Calculated properties

formula  space group  case  theory  remark  result
Ca₃RhGa₂  Pnma  -  DFT (r2SCAN)  -  Bader partial charge averaged over Ca sites 1.33 e; Bader partial charge averaged over Rh sites -1.62 e; Bader partial charge averaged over Ga sites -1.18 e
C₁₅H₁₂N₂OS  P1̄  -  hybrid DFT (HSE06)  -  calculated band gap 3.59 eV
Na₄HgSb₂  R3̄m  -  r²SCAN+rVV10  -  d_NN(Hg–Sb) 2.65 angstrom; d_NN(Na–Sb) 3.17 angstrom
KV₃Se₃  P2₁/m  -  DFT (r2SCAN)  the magnetic order is undecided  maximum local moment m_max 1.68 μ_B; μ_0M 0.00 T; abs((N_↑ − N_↓)/(N_↑ + N_↓)) at E_F 0.00 %
SrAu₂F₈  Pnnm  -  r²SCAN + SOC  -  spin splitting of the valence band 0.00 meV; spin-splitting coefficient α_VB 0.00 eV Å; spin splitting of the conduction band 0.00 meV; spin-splitting parameter α of the conduction band 0.00 eV Å
In₇GaP₈  Fmm2  neutral phosphorus antisite on the indium site (P_In) (site 1 of 3), 32-atom host supercell  DFT-LDA  doubtful  net spin magnetic moment per cell 0.256 μ_B; largest on-site spin moment 0.055 μ_B
BaTiAs₂  P6₃/mmc  -  hybrid DFT (HSE06)  -  calculated band gap 0.00 eV
amorphous Si0.6Ho0.4O1.8 on monolayer MoTe2  -  -  r²SCAN with hybrid band edges  a learned potential made the glass; this method failed its lab check; 4f levels left out  conduction-edge offset (Si₀.₆Ho₀.₄O₁.₈ minus MoTe₂) 2.459 eV; valence-edge offset (barrier for holes from MoTe₂ into Si₀.₆Ho₀.₄O₁.₈) 3.882 eV
SrCaFeTaO6  P21  (010) surface  DFT (r2SCAN)  -  γ_surf 1.31 J/m^2
hexagonal lanthanum(III) oxide  -  chromium incorporated on the lanthanum sublattice (Cr_La), at the defect's most favorable μ limit  r²SCAN with HSE06 band edges  -  defect formation energy at the valence band maximum (q = +3) -3.58 eV; defect formation energy at the valence band maximum (q = +2) -2.17 eV; defect formation energy at the valence band maximum (q = 0) 2.62 eV; defect formation energy at the valence band maximum (q = -2) 10.47 eV; defect formation energy at the valence band maximum (q = -3) 15.23 eV
Sn3Pb3Se2Te4  Pm  -  BEEF-vdW  doubtful  harmonic mean of the directional hole effective masses 0.136 m0
Ca₅Ir₂Bi  I4/mcm  -  DFT (r2SCAN)  -  spectral position of the reflectivity minimum 580 nm; reflectance R(λ_dip) 34 %
MoO2Br2  Cc  electrons  r²SCAN + SOC  -  peak τ-scaled power factor σS²/τ at room temperature 8.7 ×10¹⁰ W/(m K² s); peak τ-scaled power factor σS²/τ at 600 K 18 ×10¹⁰ W/(m K² s); peak τ-scaled power factor σS²/τ at 900 K 35 ×10¹⁰ W/(m K² s)
Ba₃Hf₂TiO₉  P3̄m1  -  DFT (r2SCAN)  -  slope of E_g versus pressure 20.3 meV/GPa; calculated ∂E_g/∂(ln V) -3.52 eV; calculated derivative of the smallest direct gap with respect to ln V -2.31 eV; inverse volume compressibility 174 GPa
Nb4Re2N  Fd-3m  -  DFT (r2SCAN)  -  modulus of rigidity 88 GPa; modulus of elasticity 238 GPa
Al2Te2Se  Imm2  -  r²SCAN+rVV10  -  bulk elastic modulus 30 GPa
La₄Pd₃Ga  Pmm2  -  DFT (r2SCAN)  -  La 5d partial density of states at the Fermi level per eV per La atom 0.90; La 4f partial density of states at the Fermi level per eV per La atom 0.094; Pd 4d partial density of states at the Fermi level per eV per Pd atom 0.097; Ga 4s partial density of states at the Fermi level per eV per Ga atom 0.016; Ga 4p partial density of states at the Fermi level per eV per Ga atom 0.58
Rb₂UZrO₆  Fm3̄m  -  hybrid DFT (HSE06)  -  calculated minimum direct band gap 3.77 eV; calculated band gap with SOC 3.45 eV; calculated min. direct gap (incl. SOC) 3.52 eV
ZrTi₄Ni  P4/mmm  -  DFT (r2SCAN)  -  spectral position of the reflectivity minimum 450 nm; reflectance R(λ_dip) 46 %
NaHgIn₄(010) surface  Cmmm  -  DFT (r2SCAN)  -  γ_surf 0.33 J/m^2
CaYMo₂O₈  I4̄  -  r²SCAN+U and HSE06  -  maximum longitudinal piezoelectric stress coefficient 0.09 C/m2; largest longitudinal piezoelectric modulus d 7.3 pC/N; maximum piezoelectric strain constant in shear 50.3 pC/N; hydrostatic d coefficient magnitude 0.0 pC/N; highest longitudinal piezoelectric coefficient g 50.8 mV m/N; max. coupling kt² 0.0 %
Y₃ScO₆  Cmc2₁  oxygen vacancy (V_O), Wyckoff site 8b, x = 0.16, y = 0.01, z = 0.27, growth conditions minimizing the defect formation energy  r²SCAN with HSE06 band edges  -  defect formation energy at the valence band maximum (q = +2) -7.24 eV; defect formation energy at the valence band maximum (q = +1) -3.78 eV; defect formation energy at the valence band maximum (q = 0) 0.52 eV; defect formation energy at the valence band maximum (q = -1) 5.34 eV; defect formation energy at the valence band maximum (q = -2) 10.69 eV
CdI2-type hafnium disulphide  -  nitrogen incorporated on the sulfur sublattice (N_S), at the defect's most favorable μ limit  r²SCAN+rVV10 with HSE06 band edges  -  formation energy for E_F in the middle of the band gap 1.08 eV
Si₇C  Amm2  under biaxial strain of -3% in the (010) plane  DFT (r2SCAN)  -  calculated band gap 0.00 eV